Task: estimate the r²SCAN+rVV10 result for Nd2Te5 (Cmcm, no. 63).
Answer: spectral width of the hyperbolic regime 1.72 eV and mean interband ε″ (800–2500 nm) 9.4

Task: estimate the r²SCAN result for MgCo2Ga (P4/mmm, no. 123).
Answer: spectral width of the hyperbolic regime 0.00 eV and mean interband ε″ (800–2500 nm) 25

Task: estimate the r²SCAN result for Ba2AgGa3 (Fmmm, no. 69).
Answer: spectral width of the hyperbolic regime 0.00 eV and mean interband ε″ (800–2500 nm) 27

Task: estimate the r²SCAN result for Sr2YPt4Ga3 (P-4m2).
Answer: spectral width of the hyperbolic regime 0.00 eV and mean interband ε″ (800–2500 nm) 34